Simulation summary

Crystal	Symmetry	System	Functional	Result	experimental value
InCdTl2Te5	Imm2	-	r2SCAN+rVV10	density 6.81 g/cm³; energy above competing phases 60 meV/atom; cohesive energy 2.68 eV/atom; states at Fermi level 0.12 per eV per atom	-
K4Mn3O8	Pn-3m	-	r2SCAN+U	density 3.24 g/cm³; energy above competing phases 166 meV/atom	-
KTeO2F	P1	-	DFT-r2SCAN	density 3.86 g/cm³; energy above competing phases 113 meV/atom; cohesive energy 3.65 eV/atom	-
Bi3AgTe4Br2	C2/m	-	r2SCAN+rVV10	density 7.00 g/cm³; cohesive energy 2.73 eV/atom	-
BaAlBO4	P3c1	-	DFT-r2SCAN	density 4.46 g/cm³; energy above competing phases 28 meV/atom; cohesive energy 6.40 eV/atom	-
Al3Ni5Si2	R-3m	-	DFT-PBE	density 6.14 g/cm³; energy above competing phases 37 meV/atom; cohesive energy 4.88 eV/atom; states at Fermi level 0.32 per eV per atom	-
AlRe2	I4/mmm	-	DFT-PBE	density 15.29 g/cm³; energy above competing phases -49 meV/atom; cohesive energy 6.62 eV/atom; states at Fermi level 0.48 per eV per atom	-
ReMnF6	I4/m	-	r2SCAN+U	density 4.65 g/cm³; energy above competing phases 13 meV/atom	-
Au4Cs	P63/mmc	-	r2SCAN+rVV10	density 9.28 g/cm³; cohesive energy 3.29 eV/atom; states at Fermi level 0.266 per eV per atom	-
Hf3Nb2Ga3	P63/mcm	-	DFT-PBE	density 10.37 g/cm³; energy above competing phases -54 meV/atom; cohesive energy 5.60 eV/atom; states at Fermi level 0.40 per eV per atom	-
Cs5SbI2	P4/mmm	-	optB86b-vdW	density 4.52 g/cm³; energy above competing phases 86 meV/atom	-
Ba8PdP	C2/m	no spin	DFT-r2SCAN	density 3.70 g/cm³; cohesive energy 2.73 eV/atom; states at Fermi level 1.078 per eV per atom	-
SnHfBa2O6	Fm-3m	-	DFT-r2SCAN	density 7.75 g/cm³; energy above competing phases -8 meV/atom; cohesive energy 6.15 eV/atom	-
Ga3KO5	R32	-	DFT-r2SCAN	density 5.41 g/cm³; energy above competing phases 25 meV/atom; cohesive energy 4.67 eV/atom	-
Mn2TlAsSe	I4mm	-	DFT-r2SCAN	density 6.38 g/cm³; energy above competing phases -17 meV/atom; cohesive energy 3.36 eV/atom	-
manganese metagermanate	P21/c	-	r2SCAN+U	density 5.45 g/cm³; energy above competing phases 75 meV/atom	MnGeO3 (orthopyroxene (enstatite type), Pbca): density = 4.777 g/cm³ (X-ray lattice constants)
Ni9O10	P-1	-	r2SCAN+U	density 6.39 g/cm³; energy above competing phases 39 meV/atom	-
Al3Ag	Pm-3m	-	DFT-PBEsol	density 4.777 g/cm³; mean distance to the nearest neighbour 2.852 Å; lattice constant a 4.034 Å; mean distance from the Ag site to its 12 nearest neighbours 2.852 Å	-
Ce2SbN2	I4/mmm	-	DFT-PBE	density 6.73 g/cm³; energy above competing phases -119 meV/atom; cohesive energy 5.70 eV/atom; states at Fermi level 0.24 per eV per atom	-
Cu2Cs4O3	Cc	-	DFT-r2SCAN	density 4.64 g/cm³; cohesive energy 3.22 eV/atom	-
Cr2NiSiO6	P-1	-	r2SCAN+U	density 4.78 g/cm³; energy above competing phases 124 meV/atom	-
strontium nickel molybdate	I4/m	-	r2SCAN+U	density 5.80 g/cm³; energy above competing phases -21 meV/atom	-
Bi2LuO4I	P4/mmm	-	optB86b-vdW	density 8.99 g/cm³; energy above competing phases -34 meV/atom	-
GdHg6In	P63/mmc	-	DFT-r2SCAN	density 12.20 g/cm³; energy above competing phases 63 meV/atom; cohesive energy 1.31 eV/atom; states at Fermi level 0.58 per eV per atom	-